Crystal  Space group  System  Theory  Remark  Result
Be2ZnS3  Fdd2  p-type transport  HSE06 + spin-orbit coupling  -  (S²σ/τ)_max at T = 300 K 15 ×10¹⁰ W/(m K² s); (S²σ/τ)_max at T = 600 K 41 ×10¹⁰ W/(m K² s); (S²σ/τ)_max at T = 900 K 68 ×10¹⁰ W/(m K² s)
Ti0.9Zn0.1Ox glass  -  -  r²SCAN  a learned potential made the glass  static k value 30.076